Computed values

TaSr4P (space group P-3m1) by r²SCAN => volume of the unit cell (78 atoms) 3437 Å³
La5Ba2As3S4 (space group R3m) by r²SCAN => volume of the conventional unit cell (hexagonal axes, 42 atoms) 1231 Å³, volume per atom 29.32 Å³
Sb3V3N8 (space group Pm) by PET-OMAD-S (machine-learned potential) => cell volume 223.9 Å³, number of atoms in the cell 14
ordered Mg0.25Hg0.25Zn0.5Te0.75Se0.25 (space group P1) by r²SCAN => unit cell volume 238.2 Å³, number of atoms in the cell 8, volume per atom 29.77 Å³
Nb10MnRe (space group I4/mmm) by HSE => unit cell volume (Z = 2) 406.5 Å³, volume per atom 16.94 Å³
In2SrS4 (space group I422) by GGA-PBEsol => volume of the unit cell (Z = 2) 352.7 Å³
Rb5Br7 (space group P2/m) by r²SCAN => conventional cell volume (12 atoms) 505.1 Å³, volume per atom 42.09 Å³
PbGe(PO4)2 (space group C2/c) by r²SCAN => volume of the conventional unit cell 604.3 Å³, number of formula units Z 4, volume per atom 12.59 Å³
Cd2HgSe3 (space group Cc) by r²SCAN => volume of the conventional unit cell (Z = 4) 697.7 Å³
Cu3Mn3Ge2 (space group P-6m2) by r²SCAN => cell volume V 105.0 Å³, number of formula units Z 1
GaAsS4 (space group I-4) by LDA (remark: doubtful: it relaxed to a cell whose proportions differ from the given one's by over 8%) => volume of the conventional unit cell (Z = 2) 260.8 Å³
Zn3O2S (space group P3) by r2SCAN+rVV10 => cell volume V 504.4 Å³, number of formula units Z 6